ScAl(BO3)2 in #149 by r²SCAN → total magnetic moment 0.00 μB per formula unit
Ag3Pd3IrO8 in C2/m by r²SCAN → total magnetic moment 0.00 μB per formula unit
Fe2CoRhN in P4/mmm by r²SCAN → total magnetic moment 8.48 μB per formula unit
CaMgFe4O6 in #12 by HSE (remark: another spin order may be lower) → total magnetic moment 16.00 μB per formula unit
Eu2PtCuAl4 in #6 by HSE (remark: another spin order may be lower) → total magnetic moment 14.69 μB per formula unit
CrMnFeAl in #160 by r²SCAN → total magnetic moment 0.00 μB per formula unit
cubic perovskite strontium ferrate(IV) by GGA-PBEsol → total magnetic moment 3.33 μB per formula unit
Cs2SnTe3 in #12 by r2SCAN+rVV10 → total magnetic moment 0.00 μB per formula unit
CoPt2Pd3 in R32 by r²SCAN (remark: another spin order may be lower) → total magnetic moment 4.07 μB per formula unit
Mn2Co4AlSi in #166 by GGA-PBEsol → total magnetic moment 9.00 μB per formula unit
zinc telluride in #160 by r²SCAN → total magnetic moment 0.00 μB per formula unit
V3Ru2Ir4Ga3 in #44 by r²SCAN → total magnetic moment 0.00 μB per formula unit
SbB3O6 in R32 by HSE → total magnetic moment 0.00 μB per formula unit
Ca2BeO3 in Cmcm by r²SCAN → total magnetic moment 0.00 μB per formula unit
CaYFe2O6 in Pmn21 by r2SCAN+U → total magnetic moment 0.00 μB per formula unit
SrAg2SiSe4 in #121 by r2SCAN+rVV10 → total magnetic moment 0.00 μB per formula unit
SrCdIn in Pnma by r²SCAN → total magnetic moment 0.00 μB per formula unit
Sc2CuS in #63 by r²SCAN → total magnetic moment 0.00 μB per formula unit
BeFe2(TeO3)4 in #9 by r2SCAN+U → total magnetic moment 0.00 μB per formula unit
Ag2MnTeO6 in #146 by LDA+U → total magnetic moment 3.0 μB per formula unit
V12RhSn3 in #47 by r²SCAN → total magnetic moment 0.00 μB per formula unit
BaFe4S7 in #1 by r²SCAN → total magnetic moment 0.00 μB per formula unit
Cu2MoO5 in #12 by r2SCAN+U (remark: the magnetic order is undecided) → total magnetic moment 1.00 μB per formula unit
SrCu in #166 by r²SCAN → total magnetic moment 0.00 μB per formula unit
lanthanum orthoferrite in #62 by GGA-PBEsol (remark: other calculations of this phase find no net moment) → total magnetic moment 2.89 μB per formula unit
AcTaO4 in Cmc21 by r²SCAN → total magnetic moment 0.00 μB per formula unit
PbRuTeO6 in #149 by HSE (remark: other calculations of this phase find no net moment) → total magnetic moment 2.00 μB per formula unit
Hg2AuAlS4 in I-42m by r²SCAN → total magnetic moment 0.00 μB per formula unit
NiVF6 in #148 by rVV10 (remark: not the ground state) → total magnetic moment 3.00 μB per formula unit
URh5Zn2 in #139 by r²SCAN → total magnetic moment 0.51 μB per formula unit
Na3In3RuO8 in #166 by r²SCAN → total magnetic moment 0.00 μB per formula unit
TlNiAlF6 in #149 by GGA-PBEsol → total magnetic moment 2.00 μB per formula unit